Calculated properties

formula & space group & system & method & remark & surface energy γ [J m⁻²] & lab value \\
\hline
HfZn8 & I4/mmm & (100) surface, 8.3 Å film & HSE & doubtful: it includes the strain energy of another functional's geometry & 0.98 & - \\
ω-Zr & P6/mmm & (11-21) surface & r²SCAN & - & 1.91 & Zr (α (hcp), P63/mmc): mean surface energy = 1.9 J/m² \\
Fe$_{8}$Co$_{2}$Ga(101) surface & C2/m & - & r²SCAN & - & 2.42 & - \\
TlAuS$_{2}$(110) surface & Cmcm & - & r²SCAN & - & 0.14 & - \\
Sc$_{8}$MoB$_{12}$O$_{3}$(01$\bar{1}$8) surface & P$\bar{3}$m1 & - & r²SCAN & - & 1.98 & - \\
RbSb2 & C2/m & (110) surface, 15.9 Å film & HISS & doubtful: it includes the strain energy of another functional's geometry & 0.59 & - \\
Zn$_{2}$ScTi$_{2}$TaO$_{10}$(102) surface & Pbcm & - & r²SCAN & - & 0.88 & - \\
MgLa$_{2}$Pt$_{2}$Al$_{3}$(010) surface & Cm & 10.8 Å thick & HSE & doubtful: it includes the strain energy of another functional's geometry & 1.34 & - \\